Q: What does DFT-PBEsol give for monoclinic Sn<sub>6</sub>Ge<sub>8</sub>Si<sub>3</sub>C<sub>3</sub> in No. 6?
A: The conventional cell volume is 436.6 Å³ and the number of formula units Z is 1.

Q: What does MACE-MPA-0 (machine-learned potential) give for TiTaC2 in P4/mmm?
A: The volume of the conventional unit cell (Z = 1) is 42.69 Å³.

Q: What does DFT-PBEsol give for anti-Ruddlesden-Popper Sr<sub>4</sub>Sb<sub>2</sub>O in No. 139?
A: The conventional cell volume is 417.3 Å³ and the number of atoms in the cell is 14.

Q: What does DFT-HSE06 give for tetragonal Ba<sub>2</sub>ScO<sub>4</sub> in No. 139?
A: The volume of the conventional unit cell is 229.7 Å³ and the number of atoms in the cell is 14.

Q: What does DFT-HSE06 give for cubic MgZrIrMn in No. 216?
A: The volume of the unit cell is 274.4 Å³ and the number of atoms in the cell is 16.

Task: estimate the SevenNet-0 (machine-learned potential) result for rhombohedral Cd<sub>2</sub>GeSiO<sub>6</sub> in No. 146.
Answer: unit cell volume (hexagonal axes) 338.4 Å³ and number of atoms in the cell 30

Q: What does DFT-PBEsol give for monoclinic MnFePt<sub>2</sub>Ni<sub>8</sub> in No. 12?
A: The unit cell volume is 275.9 Å³ and the number of atoms in the cell is 24.

Task: estimate the r2SCAN+SOC result for rhombohedral Sc<sub>4</sub>AgCu<sub>2</sub>Zn in No. 166.
Answer: volume of the conventional unit cell (hexagonal axes, 24 atoms) 434.4 Å³

Q: What does DFT-r2SCAN give for cubic K<sub>2</sub>LiLuH<sub>6</sub> in No. 225?
A: The cell volume (Z = 4) is 594.8 Å³.

Task: estimate the rigid-ion Morse (force field) result for Cr2O3 in R-3c.
Answer: cell volume V (hexagonal axes) 294.6 Å³, number of atoms in the cell 30 and volume per atom 9.819 Å³

Q: What does DFT-r2SCAN give for rhombohedral Rb<sub>5</sub>AgAs<sub>2</sub> in No. 166?
A: The unit cell volume (hexagonal axes) is 871.6 Å³ and the number of atoms in the cell is 24.

Task: estimate the DFT-PBE result for PbHgTe2 in P3m1.
Answer: unit cell volume (Z = 1) 168.8 Å³

Task: estimate the DFT-PBEsol result for trigonal CaCdO<sub>2</sub> in No. 152.
Answer: volume of the unit cell (12 atoms) 191.6 Å³

Q: What does DFT-PBEsol give for monoclinic Si<sub>5</sub>C<sub>3</sub>Sn<sub>2</sub> in No. 8?
A: The unit cell volume is 319.2 Å³ and the number of formula units Z is 2.

Q: What does SevenNet-l3i5 (machine-learned potential) give for rhombohedral Ti<sub>2</sub>Ni<sub>2</sub>GeSi in No. 160?
A: The unit-cell volume (hexagonal axes) is 524.5 Å³, the number of formula units Z is 6 and the volume per atom is 14.57 Å³.

Task: estimate the PET-OMAD-S (machine-learned potential) result for Cd3HgS4 in P3m1.
Answer: cell volume 398.3 Å³ and number of formula units Z 2

Task: estimate the MS1 result for trigonal Pt<sub>2</sub>Zn<sub>2</sub>Sn in No. 164.
Answer: unit-cell volume (5 atoms) 86.96 Å³

Task: estimate the r2SCANh result for CuScS2 in P3m1.
Answer: cell volume V 72.72 Å³ and number of formula units Z 1

Q: What does DFT-PBEsol give for zinc-blende InSb in F-43m?
A: The volume of the conventional unit cell is 277.3 Å³, the number of formula units Z is 4 and the volume per atom is 34.66 Å³.

Task: estimate the DFT-PBEsol result for trigonal La<sub>9</sub>Co<sub>2</sub>Sn<sub>3</sub> in No. 164.
Answer: conventional cell volume 403.3 Å³ and number of formula units Z 1

Task: estimate the r2SCAN+U+rVV10 result for Gd3CuO6 in P-1.
Answer: unit cell volume (10 atoms) 132.1 Å³

Q: What does HSE06+D3 give for hexagonal WMoTe<sub>4</sub> in No. 187?
A: The conventional cell volume is 138.7 Å³, the number of atoms in the cell is 6 and the volume per atom is 23.12 Å³.

Task: estimate the r2SCAN+rVV10 result for orthorhombic CsTh<sub>2</sub>I<sub>5</sub> in No. 57.
Answer: volume of the conventional unit cell (32 atoms) 1295 Å³

Task: estimate the DFT-r2SCAN result for Li2MnSiSe4 in I-42m.
Answer: conventional cell volume (Z = 2) 369.7 Å³

Q: What does GFN1-xTB (tight binding) give for rutile titania in No. 136?
A: The unit cell volume (Z = 2) is 55.57 Å³.

Q: What does DFT-r2SCAN give for ReRuB4 in P-6m2?
A: The conventional cell volume (Z = 1) is 53.70 Å³.

Task: estimate the PET-OMAD-S (machine-learned potential) result for hexagonal MgCu<sub>3</sub>B in No. 194.
Answer: unit cell volume (10 atoms) 117.8 Å³ and volume per atom 11.79 Å³

Q: What does GFN1-xTB (tight binding) give for orthorhombic In<sub>4</sub>NAs<sub>3</sub> in No. 65?
A: The volume of the unit cell is 285.0 Å³, the number of formula units Z is 2 and the volume per atom is 17.81 Å³.

Task: estimate the BEEF-vdW result for La3GeSeS in C2.
Answer: unit-cell volume (12 atoms) 345.0 Å³ and volume per atom 28.75 Å³

Task: estimate the HSE12 result for cubic ScAgCuGa in No. 216.
Answer: volume of the unit cell (Z = 4) 261.2 Å³ and volume per atom 16.32 Å³

Task: estimate the DFT-PBEsol result for rhombohedral Ti (titanium) in No. 166.
Answer: conventional cell volume (hexagonal axes, 9 atoms) 150.0 Å³

Task: estimate the WC result for cubic strontium hafnate in No. 221.
Answer: unit cell volume 69.21 Å³, number of formula units Z 1 and volume per atom 13.84 Å³